{"formula": "Co(10-10) contact to single-layer SnS", "xc": "r2SCAN+rVV10 with HSE06 band edges", "remark": "the sheet didn't stay whole; this method failed a lab check: a barrier's change between two contacts, against spectra", "electron barrier [eV]": 0.613, "hole barrier [eV]": 1.525}
{"formula": "interface between a-Nb₀.₅Zr₀.₅O₁.₃₇N₀.₅₉ and single-layer WSe₂", "xc": "r2SCAN with hybrid band edges", "remark": "a learned potential made the glass; this method failed its lab check", "electron barrier [eV]": -0.256, "hole barrier [eV]": 1.893}
{"formula": "PdTe(10-11) (P6₃/mmc) on top of In₄Te₃(100) (Pnnm)", "xc": "r2SCAN+rVV10 with HSE06 band edges", "remark": "this method failed a lab check: a barrier's change between two metals on one substrate", "electron barrier [eV]": 0.33, "hole barrier [eV]": 0.14}
{"formula": "rock salt-type KBr(001) covered by Cu(001)", "xc": "r2SCAN+rVV10 with HSE06 band edges", "electron barrier [eV]": 2.22}
{"formula": "P4/mmm MnPd(110) on F-43m BeS(110)", "xc": "r2SCAN+rVV10 with HSE06 band edges", "remark": "this method failed a lab check: a barrier's change between two metals on one substrate", "electron barrier [eV]": 1.66, "hole barrier [eV]": 2.42}
{"formula": "HfO₂(−111) (baddeleyite type) covered by Ni(111)", "xc": "r2SCAN+rVV10 with HSE06 band edges", "electron barrier [eV]": 2.27, "observed": "Ni on HfO2: Schottky barrier for electrons = 3.4 eV (ALD film on (100) Si, internal photoemission)"}
{"formula": "P4/mmm MnPt(001) on P-4m2 InGaAs2(001) [zincblende (100)]", "xc": "r2SCAN+rVV10 with HSE06 band edges", "remark": "this method failed a lab check: a barrier's change between two metals on one substrate", "electron barrier [eV]": 0.47, "hole barrier [eV]": 0.09}
{"formula": "YSi₂(001) (I4₁/amd) on top of CaSnO₃(010) (Pnma)", "xc": "r2SCAN+rVV10 with HSE06 band edges", "remark": "this method failed a lab check: a barrier's change between two metals on one substrate", "electron barrier [eV]": -0.0681, "hole barrier [eV]": 4.28}
{"formula": "Zn(10-10) contact to single-layer ZrS₃", "xc": "r2SCAN+rVV10 with HSE06 band edges", "remark": "this method failed a lab check: a barrier's change between two contacts, against spectra", "electron barrier [eV]": 0.119, "hole barrier [eV]": 1.905}
{"formula": "Se in place of As at the interface of Al(001) on GaAs(001), ending in As", "case": "1.56×10¹⁴ per cm²", "xc": "r2SCAN", "remark": "an idealized interface; this method failed its lab check on Si and Ge", "electron barrier [eV]": 0.16, "hole barrier [eV]": 0.80}
{"formula": "Mg on InP(001)", "xc": "r2SCAN with HSE06 band edges", "remark": "this method failed a lab check: a barrier's change between two contacts on one III–V crystal; this method failed a lab check: a barrier's change between two nitrides or other such compounds on Si or Ge", "electron barrier [eV]": -0.00540, "hole barrier [eV]": 1.34}
{"formula": "TiN(100) (Fm-3m) on top of CaSe(100) (Fm-3m), lattice match 2", "xc": "r2SCAN+rVV10 with HSE06 band edges", "remark": "this method failed a lab check: a barrier's change between two metals on one substrate", "electron barrier [eV]": 0.570, "hole barrier [eV]": 2.28}
{"formula": "Sn(100) (I4₁/amd) on top of RbGeI₃(110) (Pm-3m)", "xc": "r2SCAN+rVV10 with HSE06 band edges", "remark": "this method failed a lab check: a barrier's change between two metals on one substrate", "electron barrier [eV]": 0.33, "hole barrier [eV]": 0.03}
{"formula": "VH₂(111) (Fm-3m) on top of GeO₂(10-11) (P3₁21)", "xc": "r2SCAN+rVV10 with HSE06 band edges", "remark": "this method failed a lab check: a barrier's change between two metals on one substrate", "electron barrier [eV]": 1.52, "hole barrier [eV]": 3.91}
{"formula": "α-FeSi₂/N-terminated diamond(001) Schottky contact", "xc": "r2SCAN with HSE06 band edges", "remark": "this method failed its lab check", "electron barrier [eV]": 2.83, "hole barrier [eV]": 2.47}
{"formula": "Zr₂InN(0001) (P6₃/mmc) on top of TlInS₂(0001) (P6₃/mmc)", "xc": "r2SCAN+rVV10 with HSE06 band edges", "remark": "this method failed a lab check: a barrier's change between two metals on one substrate", "electron barrier [eV]": -0.0756, "hole barrier [eV]": 0.859}
{"formula": "Fd-3m TiW(111) [bcc (111)] on P-6m2 InSe(0001)", "xc": "r2SCAN+rVV10 with HSE06 band edges", "remark": "this method failed a lab check: a barrier's change between two metals on one substrate", "electron barrier [eV]": 0.628, "hole barrier [eV]": 0.474}
{"formula": "V3B2 on β-Ga2O3(100)", "xc": "r2SCAN with HSE06 band edges", "remark": "this method failed its lab check", "electron barrier [eV]": 0.14, "hole barrier [eV]": 4.04}
{"formula": "TaN(100) contact to single-layer HfSe₂", "xc": "r2SCAN+rVV10 with HSE06 band edges", "remark": "this method failed a lab check: a barrier's change between two contacts, against spectra", "electron barrier [eV]": 0.18, "hole barrier [eV]": 0.956}
{"formula": "Hf₃Rh₅/GaSb(110) Schottky contact", "xc": "r2SCAN with HSE06 band edges", "remark": "this method failed its lab check", "electron barrier [eV]": 0.32, "hole barrier [eV]": 0.22}
{"formula": "YPt₂(110) (Fd-3m) on top of Ba₃W₂O₉(11-23) (R-3c)", "xc": "r2SCAN+rVV10 with HSE06 band edges", "remark": "this method failed a lab check: a barrier's change between two metals on one substrate", "electron barrier [eV]": 0.81, "hole barrier [eV]": 4.11}
{"formula": "PtAl(100) (P2₁3) on top of MgTiO₃(10-14) (R-3)", "xc": "r2SCAN+rVV10 with HSE06 band edges", "remark": "this method failed a lab check: a barrier's change between two metals on one substrate", "electron barrier [eV]": 0.81, "hole barrier [eV]": 4.46}
{"formula": "P-3m1 Ta2C(0001) on P-3m1 MgO2H2(0001), fit 2", "xc": "r2SCAN+rVV10 with HSE06 band edges", "remark": "this method failed a lab check: a barrier's change between two metals on one substrate", "electron barrier [eV]": 2.68, "hole barrier [eV]": 3.87}
{"formula": "ZrGe/Ge(001) Schottky contact", "xc": "r2SCAN with HSE06 band edges", "electron barrier [eV]": 0.519, "hole barrier [eV]": 0.133}
{"formula": "Ti2Cu3 on InGaAs2(110)", "xc": "r2SCAN with HSE06 band edges", "remark": "this method failed its lab check", "electron barrier [eV]": -0.37, "hole barrier [eV]": 0.89}
{"formula": "Zr(10-10) contact to single-layer GaS", "xc": "r2SCAN+rVV10 with HSE06 band edges", "remark": "the sheet didn't stay whole; this method failed a lab check: a barrier's change between two contacts, against spectra", "electron barrier [eV]": 1.664, "hole barrier [eV]": 1.61}
{"formula": "Co(0001) contact to single-layer SnO", "xc": "r2SCAN+rVV10 with HSE06 band edges", "remark": "this method failed a lab check: a barrier's change between two contacts, against spectra", "electron barrier [eV]": 1.56, "hole barrier [eV]": 2.43}
{"formula": "WSi₂(110) (I4/mmm) on top of Ga₂O₃(0001) (R-3c)", "xc": "r2SCAN+rVV10 with HSE06 band edges", "remark": "this method failed a lab check: a barrier's change between two metals on one substrate", "electron barrier [eV]": 1.30, "hole barrier [eV]": 3.34}
{"formula": "TbMg(100) (Pm-3m) on top of GeSe(100) (Pnma), lattice match 3", "xc": "r2SCAN+rVV10 with HSE06 band edges", "remark": "this method failed a lab check: a barrier's change between two metals on one substrate; 4f levels left out", "electron barrier [eV]": 0.197, "hole barrier [eV]": 1.13}
{"formula": "TiGe₂(010) (Fddd) on top of InAs(111)A (F-43m)", "xc": "r2SCAN+rVV10 with HSE06 band edges", "remark": "this method failed a lab check: a barrier's change between two metals on one substrate", "electron barrier [eV]": -0.22, "hole barrier [eV]": 0.51}
{"formula": "platinum contact on GaAs, Pt(001)/GaAs(001), with zinc on the gallium site at the interface", "case": "1.56×10¹⁴ per cm²", "xc": "HSE06", "remark": "an idealized interface; the same calculation in r2SCAN failed its lab check on Si and Ge", "electron barrier [eV]": 1.21, "hole barrier [eV]": 0.14}
{"formula": "Sr₃SnO(100) (Pm-3m) on top of NaI(100) (Fm-3m)", "xc": "r2SCAN+rVV10 with HSE06 band edges", "remark": "this method failed a lab check: a barrier's change between two metals on one substrate", "electron barrier [eV]": 1.59, "hole barrier [eV]": 2.88}